DFT results

Calculations on Sn5Si3 in Cm with DFT-PBEsol yield a unit cell volume of 459.6 Å³, a number of formula units Z of 2 and a volume per atom of 28.73 Å³.
Calculations on ordered SiS0.5Te1.5 in Cm with vdW-DF2 yield a unit cell volume of 447.1 Å³ and a number of atoms in the cell of 12.
With DFT-r2SCAN, we obtain for Sc2Rh3Al in P4/mmm a unit cell volume of 92.46 Å³ and a number of atoms in the cell of 6.
Calculations on MoCoSi in Pnma with PET-OMat-S (machine-learned potential) yield a unit cell volume (Z = 4) of 151.3 Å³.
With DFT-PBE, we obtain for Ta2Nb2TiMoN6 in P-6 a unit cell volume of 135.8 Å³ and a number of atoms in the cell of 12.
With DFT-r2SCAN, we obtain for SrMgIn2 in Pnma a unit cell volume (16 atoms) of 446.6 Å³.
Calculations on Sr2PbS3 in Immm with DFT-r2SCAN yield a unit cell volume of 327.8 Å³ and a number of formula units Z of 2.
Calculations on Pb2Hg3SnS6 in P3m1 with DFT (LDA) yield a unit cell volume of 261.9 Å³ and a number of atoms in the cell of 12.